First-principles data

[DFT (LDA)] CuCo₄Mo [#97] (remark: another spin order may be lower): magnetic moment = 2.59 μB/formula unit
[DFT-PBEsol] K2SrMnV2O8 [P-3m1] (remark: another spin order may be lower): magnetic moment = 5.00 μB per formula unit
[DFT-r2SCAN] Hf2PdSb3 [P-4m2]: magnetic moment per formula unit = 0.00 μB
[DFT-r2SCAN] Pa2W2O11 [Cmm2]: total magnetic moment = 0.00 μB/formula unit
[DFT-r2SCAN] TiRuSi [P-62m]: total magnetic moment = 0.00 μB/formula unit
[DFT-r2SCAN] In₂Pd [#225]: total spin moment = 0.00 μB/formula unit
[DFT-r2SCAN] Nd₅Se₄ [#166] (remark: 4f moments left out; the magnetic order is undecided): total magnetic moment = 0.7 μB per formula unit
[DFT-r2SCAN] Sc₂YNa₃O₆ [#12]: total spin moment per formula unit = 0.00 μB
[DFT-r2SCAN] AuPd₄Hf₉ [#123]: magnetic moment = 0.00 μB per formula unit
[r2SCAN+rVV10] FeNiSe₂ [#115]: magnetic moment per formula unit = 0.00 μB
[r2SCAN+U+rVV10] Co₂TlCsBr₈ [#2]: magnetic moment = 0.00 μB per formula unit
[DFT-r2SCAN] Zr3Ga2 [P4/mbm]: magnetic moment per formula unit = 0.00 μB
[DFT-HSE06] Au₃La₃Sb₄ [#220]: net magnetic moment = 0.00 μB/formula unit
[DFT-r2SCAN] AgCoY₂O₆ [#148] (remark: doubtful; another spin order may be lower): magnetic moment = 2.0 μB/formula unit
[AM05] RuNaO₃ [#11] (remark: another spin order may be lower): total magnetic moment = 1.01 μB/formula unit
[DFT-PBE] Ni₄Pd₄CoFe₃ [#25] (remark: another spin order may be lower): total magnetic moment = 14.30 μB/formula unit
[r2SCAN+D3(BJ)] VLa₂CdO₆ [#148] (remark: another spin order may be lower): net moment = 1.0 μB per formula unit
[r2SCAN+U] FeMnBaF₇ [#14]: total spin moment = 0.00 μB/formula unit
[DFT-r2SCAN] Ba2CuGeSi2 [Fmmm]: total spin moment = 0.00 μB/formula unit
[DFT-r2SCAN] Rh₃Ca₂ [#64]: total spin moment = 0.24 μB/formula unit
[DFT-HSE06] rock-salt BaO [#225]: total magnetic moment per formula unit = 0.00 μB
[rev-vdW-DF2] Tl2BrF [R-3m]: net moment = 0.00 μB/formula unit
[DFT-r2SCAN] Ga₈Au₃Tb₃ [#71] (remark: 4f moments left out): magnetic moment = 0.00 μB per formula unit
[r2SCAN+rVV10] Pt₂Y₂Te₅ [#166]: magnetic moment per formula unit = 0.00 μB
[r2SCAN+rVV10] Mg5SnSb2 [R-3m]: total spin moment = 0.00 μB/formula unit
[r2SCAN+rVV10] C₆H₆ON₂S₂ [#4]: net moment = 0.00 μB per formula unit
[PBE+U] W₂NiMnO₈ [#12] (remark: another spin order may be lower): magnetic moment = 7.00 μB/formula unit
[DFT-r2SCAN] GaSc₄C₂S [#187]: net moment = 0.00 μB/formula unit
[DFT-r2SCAN] La2I [P-3m1] (remark: the magnetic order is undecided): net moment = 0.8 μB/formula unit
[r2SCAN+rVV10] MnGa₄CuSe₈ [#160] (remark: another spin order may be lower): net magnetic moment = 3.98 μB per formula unit
[MS1] Bi₂FeSrO₆ [#146]: net magnetic moment = 4.01 μB per formula unit
[DFT-PBE] NiCuLa₂O₄ [#139]: net moment = 0.00 μB/formula unit